At the HSE06 level, NiO₃Sn (R3̄) shows a calculated minimum direct band gap of 3.44 eV and a bandgap calculated with spin–orbit coupling (SOC) of 3.42 eV.
At the r2SCAN level, BrF₂IO₂Sn₄ (Pmna) shows a total magnetic moment per atom of 0.00 Bohr magnetons per atom.
According to SG4, As₄GeMg₂Si (I4̄) has a lowest zone-center optical phonon frequency (negative if imaginary) of 61.25 1/cm.
At the r2SCAN level, Ag₃Au₂Mg (Cmmm) shows an Ag 4d partial density of states at the Fermi level per eV per Ag atom of 0.042 and an Au 5d partial density of states at the Fermi level per eV per Au atom of 0.059.
According to PBEsol, Al₆BN₈Y (P3m1) (remark: without LO-TO splitting) has a highest optical phonon frequency at Γ of 1124 1/cm.
According to HSE06, F on O's site next to Mo on In's site in bixbyite In2O3 (Ia-3) has a binding energy of the complex ((F_O-Mo_In)•••• from F_O• + Mo_In•••, energy released on pairing) of -1.13 eV, a binding energy of the complex ((F_O-Mo_In)••• from F_O• + Mo_In••, energy released on pairing) of -0.82 eV and a binding energy of the complex ((F_O-Mo_In)•• from F_O• + Mo_In•, energy released on pairing) of -0.48 eV.
At the PBEsol level, As₂Ga₂InN (Imm2) shows a lowest zone-center optical phonon frequency (negative if imaginary) of 54.14 1/cm.
According to r2SCAN+rVV10 with HSE06 band edges, F-43m AlP(110) on F-43m BP(110) has a valence band offset ΔEv (positive if lower in BP) of -1.15 eV and a conduction band offset ΔEc (positive if lower in BP) of -0.832 eV.
At the PBEsol level, orthorhombic LaGaO3 (Pnma) (+1.5% shear strain between [001] and [010]) shows a lowest zone-center optical phonon frequency (negative if imaginary) of 74.90 1/cm.
According to r2SCAN, Pt₈Ru (I4/mmm) has a plasma frequency ωp of 6.01 eV, an rms band velocity at the Fermi level of 4.81 ×10⁵ m/s, a bulk resistivity × electron mean free path of 7.67 ×10⁻¹⁶ Ω m², an ωp,min of 5.90 eV, a largest intraband plasma frequency of 6.21 eV and a best-axis ρλ of 7.14 ×10⁻¹⁶ Ω m².
According to r2SCAN+rVV10 with HSE06 band edges, F on Se's site in CdIn4As4Se (R3m) (in the growth that favours it most) (remark: further charges may be stable) has a formation energy with the Fermi level at midgap of 0.86 eV.
According to r2SCAN, BiNbO₄ (P2/c) has a density of 7.66 g/cm3, a decomposition energy ΔEd (compound minus competing phases) of 15 meV/atom and an E_coh per atom of 5.61 eV atom⁻¹. Measurements on BiNbO4 (phase not stated) find a density of 7.297 g/cm³ (from XRD lattice parameters).